Within PBEsol, Pt4GeSi3 (Pm) is found to have a volume of the conventional unit cell of 121.4 Å³ and a number of formula units Z of 1.

B6Cs4Sb11 (C2/m, #12) was studied in HSE06, where its volume of the conventional unit cell equals 3011 Å³ and its number of formula units Z equals 4.

Within r2SCAN, PtPd2Cd (Cmmm) is found to have a volume of the conventional unit cell (8 atoms) of 127.4 Å³.

Within MEAM (force field), CoMn2Ni (P4/mmm, #123) (remark: doubtful: it relaxed to a cell whose proportions differ from the given one's by over 8%) is found to have a volume of the conventional unit cell of 45.94 Å³ and a number of atoms in the cell of 4.

BaLa2S4 (I-42d, #122) was studied in r2SCAN, where its volume of the conventional unit cell equals 719.9 Å³ and its number of atoms in the cell equals 28.

Within r2SCAN, Ga2Pt3Si4 (Imm2, #44) is found to have a volume of the conventional unit cell of 293.6 Å³ and a number of formula units Z of 2.

Within PBEsol, S5Se2Y5 (C2/m, #12) is found to have a volume of the conventional unit cell of 547.2 Å³, a number of atoms in the cell of 24 and a volume per atom of 22.80 Å³.

Within PBEsol, O6RuScSr2 (Fm-3m, #225) (remark: not the ground state) is found to have a volume of the conventional unit cell (Z = 4) of 502.7 Å³ and a volume per atom of 12.57 Å³.

GeSi (Amm2, #38) was studied in PBE, where its volume of the conventional unit cell equals 353.5 Å³, its number of formula units Z equals 8 and its volume per atom equals 22.09 Å³.

PZT 50/50 (P4mm, #99) was studied in MACE-MPA-0 (machine-learned potential), where its volume of the conventional unit cell (10 atoms) equals 143.1 Å³.

Within PBEsol, CoIr3 (P4/mmm, #123) is found to have a volume of the conventional unit cell (Z = 1) of 52.80 Å³.

Within BEEF-vdW, HfZrNb4Al8 (P4/mmm) is found to have a volume of the conventional unit cell of 246.8 Å³ and a number of formula units Z of 1.

Within r2SCAN, Sn3PO4F3 (R3) is found to have a volume of the conventional unit cell (hexagonal axes, Z = 3) of 574.5 Å³ and a volume per atom of 17.41 Å³.

Within r2SCAN+rVV10, NaCl-type tin monoselenide is found to have a volume of the conventional unit cell (Z = 4) of 213.8 Å³.

Co2Ge3Pt5Si5 (R3m, #160) was studied in PET-OMat-S (machine-learned potential), where its volume of the conventional unit cell (hexagonal axes) equals 741.9 Å³, its number of formula units Z equals 3 and its volume per atom equals 16.49 Å³.

Within HSE06, Ba2LaO6Ta (P2_1/c, #14) is found to have a volume of the conventional unit cell of 321.8 Å³, a number of formula units Z of 2 and a volume per atom of 16.09 Å³.

Rh3S8 (R-3) was studied in PET-MAD-S 1.6 (machine-learned potential), where its volume of the conventional unit cell (hexagonal axes, 33 atoms) equals 549.0 Å³ and its volume per atom equals 16.64 Å³.

Within HSE06, BiLa4Mg4O2Sb3 (Amm2, #38) is found to have a volume of the conventional unit cell of 657.6 Å³ and a number of atoms in the cell of 28.

Cd3O8Sn3Zn2 (C2, #5) was studied in SevenNet-0+D3(BJ) (machine-learned potential), where its volume of the conventional unit cell (32 atoms) equals 487.4 Å³.

Cr2InKO8 (R-3, #148) was studied in r2SCAN+rVV10, where its volume of the conventional unit cell (hexagonal axes, Z = 3) equals 492.8 Å³ and its volume per atom equals 13.69 Å³.

Within rev-vdW-DF2, MoPtS6V (Cm, #8) is found to have a volume of the conventional unit cell (18 atoms) of 314.5 Å³.

Within SevenNet-l3i5+D3(BJ) (machine-learned potential), BeO (P42/mnm) is found to have a volume of the conventional unit cell (Z = 4) of 56.94 Å³.

silicon monoselenide (R3m, #160) was studied in optB86b-vdW, where its volume of the conventional unit cell (hexagonal axes) equals 126.1 Å³ and its number of formula units Z equals 3.

AlCo2Ge2 (P-3m1, #164) was studied in SevenNet-l3i5 (machine-learned potential), where its volume of the conventional unit cell (5 atoms) equals 68.96 Å³.